Calculated properties

formula & symmetry & method & result \\
\hline
CsMoSbO₆ & Ima2 & r2SCAN & nearest neighbours (Mo–O) 1.74 Å; nearest neighbours (Sb–O) 1.95 Å; nearest neighbours (Cs–O) 3.02 Å \\
C₁₆H₂₆Cl₂N₂O₁₆ & P1̄ & r²SCAN+rVV10 & nearest neighbours (H–O) 0.97 Å; nearest neighbours (H–N) 1.06 Å; nearest neighbours (C–H) 1.08 Å; nearest neighbours (C–O) 1.26 Å; nearest neighbours (O–Cl) 1.44 Å \\
La₂CoIr₃Si₄ & P4̄m2 & r2SCAN & nearest neighbours (Co–Si) 2.41 Å; nearest neighbours (Ir–Si) 2.41 Å; nearest neighbours (La–Ir) 3.22 Å \\
TbAuAl & Pnma & r2SCAN & nearest neighbours (Au–Al) 2.61 Å; nearest neighbours (Tb–Au) 3.03 Å \\
Sr2CaAl & P4mm & r2SCAN & nearest neighbours (Ca–Al) 3.25 Å; nearest neighbours (Sr–Al) 3.44 Å; nearest neighbours (Sr–Sr) 3.90 Å \\
Zr7O11N2 & P1 & r2SCAN & nearest neighbours (Zr–O) 2.01 Å; nearest neighbours (Zr–N) 2.09 Å \\
LiSr3IrO6 & C2/c & r2SCAN & nearest neighbours (Ir–O) 1.93 Å; nearest neighbours (Li–O) 2.17 Å; nearest neighbours (Sr–O) 2.45 Å \\
Cr₂Pt₆B & Fm3̄m & r2SCAN & nearest neighbours (Pt–B) 2.07 Å; nearest neighbours (Cr–Pt) 2.85 Å \\
C₁₆H₁₇ClN₂O₃ & P1̄ & r²SCAN+rVV10 & nearest neighbours (H–N) 1.01 Å; nearest neighbours (H–O) 1.02 Å; nearest neighbours (C–H) 1.08 Å; nearest neighbours (C–O) 1.24 Å; nearest neighbours (C–N) 1.33 Å; nearest neighbours (C–C) 1.38 Å \\
Cu₂O & Cmcm & r2SCAN & nearest neighbours (Cu–O) 1.85 Å \\
BaMg₃Al₂ & C2/m & r2SCAN & nearest neighbours (Al–Al) 2.58 Å; nearest neighbours (Mg–Al) 2.83 Å; nearest neighbours (Ba–Al) 3.59 Å \\
Pt2Sb & Aea2 & r2SCAN & nearest neighbours (Pt–Sb) 2.59 Å \\
V2P5 & Pnma & r2SCAN & nearest neighbours (P–P) 2.15 Å; nearest neighbours (V–P) 2.35 Å \\
Zr₆NiS₂ & P6̄2m & r2SCAN & nearest neighbours (Zr–Ni) 2.57 Å; nearest neighbours (Zr–S) 2.78 Å \\
BaF & Fddd & r2SCAN & nearest neighbours (Ba–F) 2.66 Å \\
Na₂BaNpCl₈ & P2/m & r²SCAN+rVV10 & nearest neighbours (Np–Cl) 2.60 Å; nearest neighbours (Na–Cl) 2.71 Å; nearest neighbours (Ba–Cl) 2.93 Å \\